{"compound": "AgH4MoNS4", "space_group": "I-4", "method": "r2SCAN+D3(BJ)", "lowest optical phonon at the zone centre (negative if imaginary) [cm⁻¹]": -179.9}
{"compound": "AuBaGa2Si", "space_group": "I4mm", "method": "PET-OMat-S (machine-learned potential)", "lowest optical phonon at the zone centre (negative if imaginary) [cm⁻¹]": 79.86}
{"compound": "AsCoPd", "space_group": "F-43m", "method": "DFT-r2SCAN", "remark": "doubtful: a missing or small moment may come from starting with too little spin, or none", "lowest optical phonon at the zone centre (negative if imaginary) [cm⁻¹]": 194.3}
{"compound": "L10 AlTi", "system": "uniaxial strain ∥ [001]: -3%, transverse dimensions constant", "method": "BEEF-vdW", "lowest optical phonon at the zone centre (negative if imaginary) [cm⁻¹]": 284.7}
{"compound": "BiCdLi2MgSb", "space_group": "Pmm2", "system": "under +1.8% shear between [001] and [100]", "method": "DFT-r2SCAN", "lowest optical phonon at the zone centre (negative if imaginary) [cm⁻¹]": 50.83}
{"compound": "CuAuAgIn", "space_group": "I-4m2", "system": "on the lattice of PdAuAgIn", "method": "DFT-HSE06", "lowest optical phonon at the zone centre (negative if imaginary) [cm⁻¹]": 85.03}
{"compound": "Ga2VZn", "space_group": "P4/mmm", "method": "DFT-HSE06", "lowest optical phonon at the zone centre (negative if imaginary) [cm⁻¹]": 140.3}
{"compound": "Ir2RhZn", "space_group": "Pmm2", "method": "PET-OMat-S (machine-learned potential)", "lowest optical phonon at the zone centre (negative if imaginary) [cm⁻¹]": 109.4}
{"compound": "Mg3O4Zn", "space_group": "P3m1", "method": "DFT-PBEsol", "lowest optical phonon at the zone centre (negative if imaginary) [cm⁻¹]": 92.11, "mean lattice thermal conductivity at 300 K [W/(m K)]": 37.98, "lattice thermal conductivity across the c axis at 300 K [W/(m K)]": 47.20, "lattice thermal conductivity along the c axis at 300 K [W/(m K)]": 19.53, "mean lattice thermal conductivity at 300 K with a single isotope of each element [W/(m K)]": 41.20}
{"compound": "W2MoS3Se3", "space_group": "Cm", "method": "PET-OMAD-S+D3(BJ) (machine-learned potential)", "lowest optical phonon at the zone centre (negative if imaginary) [cm⁻¹]": 101.0}
{"compound": "ZnInAlTe4", "space_group": "I-4", "method": "DFT-r2SCAN", "lowest optical phonon at the zone centre (negative if imaginary) [cm⁻¹]": 57.31, "mean lattice thermal conductivity at 300 K [W/(m K)]": 4.624, "lattice thermal conductivity across the c axis at 300 K [W/(m K)]": 4.247, "lattice thermal conductivity along the c axis at 300 K [W/(m K)]": 5.377, "mean lattice thermal conductivity at 300 K with a single isotope of each element [W/(m K)]": 4.704}
{"compound": "In2Se4Zn", "space_group": "P-42m", "system": "ε_biax = -2% in the (001) plane", "method": "DFT-HSE06", "lowest optical phonon at the zone centre (negative if imaginary) [cm⁻¹]": 56.97}